Simulation summary

[DFT (r2SCAN)] La12Ru3In2 in I4/mmm, tetragonal: La 5d orbital occupancy per atom = 2.1, mean energy of the filled lanthanum 5d states measured from the Fermi level = -1.49 eV, La 4f orbital occupancy per atom = 0.1, mean energy of the filled lanthanum 4f states measured from the Fermi level = -1.34 eV, Ru 4d orbital occupancy per atom = 7.3, mean energy of the filled ruthenium 4d states measured from the Fermi level = -2.11 eV
[MACE-MPA-0 (machine-learned potential)] NaAg3Al2B2S8 in C2, monoclinic: bulk modulus B = 67 GPa
[rVV10] CoC2N2S2 in C2/m, monoclinic (remark: doubtful): min. optical phonon freq. at Γ (imag. as negative) = 45.26 cm⁻¹
[DFT (r2SCAN)] BiIrO4 in C2/c, monoclinic (remark: may be too low, without LO-TO splitting): ω_max = 743 cm⁻¹
[r2SCAN with spin–orbit coupling] CaBi2O6 in P4_2/mnm, tetragonal, conduction electrons (remark: The undoped crystal's own electrons and holes change the coefficient by 10 μV/K or more up to 10¹⁸ per cm³ at 300 K, up to 10¹⁹ at 600 K and up to 10¹⁹ at 900 K, and the second set's often at heavier doping and lower temperature too. Those values hang on the gap, and on giving electrons and holes the same relaxation time. r2SCAN usually makes a gap too narrow. HSE06 gives these bands a gap of 0.99 eV): maximum power factor divided by relaxation time at 300 K = 2.0 ×10¹⁰ W/(m K² s), maximum power factor divided by relaxation time at 600 K = 5.3 ×10¹⁰ W/(m K² s), maximum power factor divided by relaxation time at 900 K = 9.5 ×10¹⁰ W/(m K² s)
[DFT (r2SCAN)] Sr3Mg2Ga9 in Immm: electric field gradient V_zz at Mg = 0.17 ×10²¹ V/m², asymmetry parameter η of the Mg EFG tensor = 0.30, Mg quadrupolar coupling magnitude = 0.810 MHz, highest Mg NQR frequency = 0.239 MHz
[r2SCAN shifted to the HSE06 gap] CaTi2O2(PO4)2 in Fdd2, orthorhombic: lowest photon energy with direct absorption coefficient α_dir ≥ 1 μm⁻¹ = 4.73 eV, calculated E_onset − E_g = 0.37 eV, lowest photon energy with direct absorption coefficient α_dir ≥ 10 μm⁻¹ = 5.06 eV, absorption coefficient at 589 nm from direct transitions = 0.00 per μm, theoretical maximum power conversion efficiency of a 0.5 μm thick solar cell from direct absorption = 0.0 %
[r2SCAN+rVV10] Tl2TiI4Br2 in C2/m, monoclinic: m_e* = 1.60 m_e
[r2SCAN+rVV10] ThHTeI in R3m, rhombohedral, at a temperature of 300 K: Λ_median of heat-carrying phonons = 60 nm, κ-weighted median phonon speed = 2.0 km s⁻¹, thermal-conductivity-weighted median phonon lifetime = 26 ps
[r2SCAN+rVV10] Ba2GeTe2Se2 in P2_1/m, monoclinic, at a temperature of 300 K: frequency ω at which the normalized cumulative κ_L reaches 50% = 25 cm⁻¹, frequency ω at which the normalized cumulative κ_L reaches 90% = 79 cm⁻¹
[GW (G0W0 from r2SCAN)] SiC in Cmc2_1, orthorhombic: calculated energy gap = 3.47 eV [observed: SiC (hexagonal, P63mc): band gap = 3.0 eV (293 K)]
[r2SCAN+rVV10] amorphous Ge28Sn6Te45Se21 (remark: a learned potential made the glass; this method failed its lab check; its conductivities tend to be low): vibrational thermal conductivity at 600 K in the Allen–Feldman model = 0.140 W/(m K)
[DFT (r2SCAN)] Ba2GaSbO6 in Fm-3m, cubic (remark: no self-trapped carrier was found): electron self-trapping energy = 0.00 eV
[TM] In2AlP2As in P3m1, trigonal, -4.5% biaxial strain in (0001), no Poisson relaxation: calculated E_g^dir = 1.527 eV
[r2SCAN, by a search for non-collinear orders] CaFeCuAs2 in P3m1, trigonal: net magnetisation with non-collinear spins allowed = 0.00 μB per formula unit
[hybrid DFT (HSE06)] TiSnO4 in I-4m2, tetragonal: high-frequency dielectric constant ε_∞ = 4.40, refraction index = 2.10, birefringence = 0.036, reflectance in the transparent region below the gap = 0.126, electronic polarizability = 9.60 Å³ per formula unit